Tl3Sc2SbS6 (space group C2/m) by r2SCAN => electron mass (along b) 0.27 m_e, electron mass (at 6° from a) 0.30 m_e, electron mass (at 6° from the normal to the ab plane) 0.32 m_e
Cs3Cr2Cl9 (space group P63/mmc) by r2SCAN+U+rVV10 => electron mass (in the ab plane) 5.0 m_e
Li2TlSbCl6 (space group R-3) by r2SCAN+rVV10 => electron mass (in the ab plane) 1.0 m_e, electron mass (along c) 0.98 m_e
K3AgU3S8 (space group R-3m) by r2SCAN+rVV10 => electron mass (in the ab plane) 3.2 m_e
SrP3 (space group C2/m) by r2SCAN => electron mass (along b) 0.21 m_e, electron mass (at 6° from the normal to the ab plane) 0.59 m_e, electron mass (at 6° from a) 1.3 m_e
magnesium difluoride (MgF2) (space group I41/amd) by r2SCAN => electron mass (in the ab plane) 0.57 m_e, electron mass (along c) 0.56 m_e
Ba6Ge2NH (space group P21/c) by r2SCAN+rVV10 => electron mass (at 6° from the normal to the ab plane) 0.53 m_e, electron mass (along b) 0.64 m_e, electron mass (at 6° from a) 1.6 m_e
AgUNbO6 (space group P-31c) by r2SCAN => electron mass (in the ab plane) 21 m_e, electron mass (along c) 41 m_e